First-principles data

Within r2SCAN+rVV10, hexagonal TlBi in P-6m2 is found to have a volume of the unit cell of 185.3 Å³ and a number of atoms in the cell of 6.
hexagonal Fe3Al2Ge in P6_3/mmc was studied in r²SCAN, where its unit-cell volume equals 156.7 Å³ and its number of atoms in the cell equals 12.
Within r2SCAN+rVV10, monoclinic Tl3SmSc2Te6 in C2/m is found to have a unit cell volume (Z = 2) of 778.3 Å³.
monoclinic Al3SbSe4 in P2_1/m was studied in r2SCAN+rVV10, where its unit cell volume (16 atoms) equals 430.9 Å³ and its volume per atom equals 26.93 Å³.